{"formula": "AlCsPH", "sg": "P6_3mc, No. 186", "xc": "r2SCAN shifted to the HSE06 gap", "refractive index at 589 nm (across c)": 2.47, "refractive index at 589 nm (along c)": 2.28}
{"formula": "Ga7AlB8F32", "sg": "I-42m, No. 121", "xc": "r2SCAN", "formation energy [eV/atom]": -2.59}
{"formula": "NaAlPH", "sg": "P63mc", "xc": "r2SCAN", "static dielectric constant": 9.3}
{"formula": "KHI", "sg": "R3m", "xc": "r2SCAN shifted to the HSE06 gap + SOC", "refractive index at 589 nm (across c)": 1.77, "refractive index at 589 nm (along c)": 1.78}
{"formula": "KAtF2", "sg": "R-3m, No. 166", "xc": "r2SCAN", "volume [Å³/atom]": 26.8}
{"formula": "sanguite (CuKCl3)", "xc": "r2SCAN", "rms displacement at 298 K (Cl, a) [Å]": 0.175, "rms displacement at 298 K (Cl, b) [Å]": 0.139, "rms displacement at 298 K (Cl, c) [Å]": 0.167}
{"formula": "CoSbP", "sg": "P2_1/c, No. 14", "xc": "HSE06 + SOC", "undoped conductivity over relaxation time (best conducting, 300 K) [×10¹⁸ per Ω m s]": 0.020, "undoped conductivity over relaxation time (best conducting, 600 K) [×10¹⁸ per Ω m s]": 0.84, "undoped conductivity over relaxation time (best conducting, 900 K) [×10¹⁸ per Ω m s]": 3.8, "undoped conductivity over relaxation time (second, 300 K) [×10¹⁸ per Ω m s]": 0.0074, "undoped conductivity over relaxation time (second, 600 K) [×10¹⁸ per Ω m s]": 0.32, "undoped conductivity over relaxation time (second, 900 K) [×10¹⁸ per Ω m s]": 1.6}
{"formula": "AlInZnTe2Se2", "sg": "C2, No. 5", "xc": "r2SCAN+rVV10", "mean electron effective mass [m_e]": 0.21}
{"formula": "Al2BiSb", "sg": "I-42d", "xc": "r2SCAN+rVV10 and r2SCAN", "electron Frohlich coupling": 0.042, "electron polaron binding [meV]": 1.5, "electron polaron mass [m_e]": 0.062, "hole Frohlich coupling": 0.105, "hole polaron binding [meV]": 3.8, "hole polaron mass [m_e]": 0.36}
{"formula": "CrAlNiO4", "sg": "P4_122, No. 91", "case": "at 600 K", "xc": "r2SCAN+U", "lattice thermal conductivity (a) [W/(m K)]": 18, "lattice thermal conductivity (b) [W/(m K)]": 18, "lattice thermal conductivity (c) [W/(m K)]": 18}
{"formula": "Tc5Si3", "sg": "I4/mcm, No. 140", "xc": "PBEsol with the coupling to phonons", "Sommerfeld coefficient γ [mJ/(mol K²)]": 33.95}
{"formula": "L12 CuPd3", "xc": "r2SCAN", "permittivity at 633 nm (ε1)": -13, "permittivity at 633 nm (ε2)": 19}